Computed values

crystal	space group	case	theory	remark	result
AgVS₂	P6₃/mmc	-	r²SCAN	-	largest spin moment within a sphere 0.84 μB
Ti4CrAu3	P4/mmm	-	r²SCAN	-	electrons per atom (filled shells, Ti 3d) 2.9; band centre from the Fermi level (filled shells, Ti 3d) -1.72 eV; electrons per atom (filled shells, Cr 3d) 5.2; band centre from the Fermi level (filled shells, Cr 3d) -1.74 eV; electrons per atom (filled shells, Au 5d) 9.6; band centre from the Fermi level (filled shells, Au 5d) -5.27 eV
Bi2Cu4Te3Se2	R-3m	(0001) surface	r²SCAN	-	work function 3.96 eV
Cr4FeIr4	Imm2	-	LDA	doubtful: it includes the strain energy of another functional's geometry	energy of formation -0.05 eV per atom
La₃Ag₁₁	Immm	-	r²SCAN	-	bulk modulus 77 GPa
Na₂CdSiS₄	I4̄	-	r²SCAN	-	energy above hull 20 meV/atom; cohesive energy 3.54 eV/atom; density 2.71 g/cm³
Pd₁₂Te	P1̄	-	r²SCAN	-	mean Bader basin volume (Pd) 15.3 Å³; mean Bader basin volume (Te) 18.2 Å³
RhPtSn2	P-3m1	-	r²SCAN	-	theoretical band gap with spin-orbit coupling 0.00 eV